First-principles data

* Sn-terminated SrSnO<sub>3</sub>(010) (orthorhombic perovskite type) covered by Al(111): r²SCAN+rVV10 with HSE06 band edges electron barrier 0.24 eV
* Sr<sub>3</sub>InRhO<sub>6</sub> (space group R-3c, No. 167), electrons as charge carriers: HSE06 + spin-orbit coupling Seebeck coefficient at 900 K (doping 1e+18 per cm³) -529 μV/K, Seebeck coefficient at 900 K (doping 1e+19 per cm³) -333 μV/K, Seebeck coefficient at 900 K (doping 1e+20 per cm³) -154 μV/K
* Li<sub>3</sub>In(BO<sub>3</sub>)<sub>2</sub> (space group P2<sub>1</sub>/c, No. 14): DFT (r2SCAN) hole mass (at 8° from [10−1]) 2.4 m_e, hole mass (at 26° from the normal to the bc plane) 17 m_e, hole mass (along b) 48 m_e
* Cs<sub>4</sub>KTl<sub>3</sub>Br<sub>8</sub> (space group R-3m, No. 166): r²SCAN+rVV10 mean Bader charge (Cs) 0.83 e, mean Bader charge (K) 0.85 e, mean Bader charge (Tl) 0.67 e, mean Bader charge (Br) -0.77 e
* Cs2K2PuO6 (space group C2/m): r²SCAN shifted to the HSE06 gap + spin-orbit coupling calculated onset above band gap 0.05 eV, onset of direct absorption at 10 per μm 4.12 eV, direct absorption at 589 nm 0.00 per μm, efficiency of an ideal solar cell 0.5 μm thick by direct absorption 9.8 %
* Sn4Ga2Mn6Y (space group P6/mmm, no. 191): DFT (r2SCAN) formation energy -0.2 eV/atom
* Eu<sub>2</sub>CdBi<sub>2</sub> (space group Cmc2<sub>1</sub>, No. 36): PET-OMat-S (machine-learned potential) bulk modulus 28 GPa
* Ag2ScSn3Se6 (space group C2/m): DFT (r2SCAN) resistivity times mean free path along worst axis 56.2 ×10⁻¹⁶ Ω m²
* thortveitite (scandium disilicate) (space group C2/m, No. 12), silicon vacancy: r²SCAN with HSE06 band edges (remark: further charges may be stable) transition level above valence band (+2/+1) 1.49 eV, transition level below conduction band (+2/+1) 4.90 eV, transition level above valence band (+1/0) 2.40 eV, transition level below conduction band (+1/0) 3.99 eV, transition level above valence band (0/-2) 3.02 eV, transition level below conduction band (0/-2) 3.37 eV
* Cs<sub>2</sub>NaCrI<sub>6</sub> (space group P-3m1, No. 164): DFT (LDA) (remark: doubtful: it includes the strain energy of another functional's geometry) formation energy -1.3 eV/atom
* CaPt<sub>2</sub>Zn<sub>4</sub> (space group P4<sub>2</sub>/mnm, No. 136): DFT (r2SCAN) states at the Fermi level per eV per atom of its element (Ca 3d) 0.22, states at the Fermi level per eV per atom of its element (Pt 5d) 0.15, states at the Fermi level per eV per atom of its element (Zn 3d) 0.008
* Sc<sub>4</sub>Pt<sub>2</sub>CuAu (space group R-3m, No. 166): DFT (r2SCAN) electrons per atom (filled shells, Sc 3d) 1.9, band centre from the Fermi level (filled shells, Sc 3d) -2.61 eV, electrons per atom (filled shells, Pt 5d) 9.0, band centre from the Fermi level (filled shells, Pt 5d) -3.80 eV, electrons per atom (filled shells, Cu 3d) 9.7, band centre from the Fermi level (filled shells, Cu 3d) -3.23 eV
* Ti<sub>2</sub>CoNi<sub>2</sub>Si<sub>4</sub> (space group P-3m1, No. 164): DFT (r2SCAN) density of states within about 0.2 eV of the Fermi level 0.645 states/eV per atom, shear modulus (Hill average) 53.85 GPa, Young's modulus (Hill average) 145.9 GPa, elastic constant C11 262.5 GPa, elastic constant C12 131.2 GPa, elastic constant C13 123.4 GPa
* Ba<sub>2</sub>OTe (space group P4/nmm, No. 129): r²SCAN+rVV10 energy above hull 0.0 meV/atom, cohesive energy 4.97 eV/atom, density 5.48 g/cm³, formation energy with spin-orbit coupling -2.516 eV/atom
* AgCrSnS<sub>3</sub> (space group Cmcm, No. 63): DFT (r2SCAN) field gradient Vzz (Ag) -15.0 ×10²¹ V/m², field gradient's asymmetry (Ag) 0.29, field gradient Vzz (Cr) 4.93 ×10²¹ V/m², field gradient's asymmetry (Cr) 0.24, quadrupole coupling size (Cr) 17.9 MHz, highest NQR line (Cr) 9.02 MHz
* AgScOSe (space group P4/nmm, No. 129), temperature: 600, bands: hse06, doping: 21: Boltzmann transport at a constant relaxation time (r²SCAN's bands fitted to HSE06's, with spin-orbit coupling) Seebeck coefficient with 10²¹ electrons per cm³ at 600 K from the bands alone -112 μV/K, conductivity mass with 10²¹ electrons per cm³ at 600 K 0.86 mₑ, complexity factor with 10²¹ electrons per cm³ at 600 K 3.7, peak power factor with electrons at 600 K for 10 fs 41.2 μW/(cm K²), peak power factor with electrons at 600 K for 10 fs along the best axis 71.9 μW/(cm K²), ratio of the best axis's peak power factor with electrons at 600 K to the worst axis's at that doping 2.5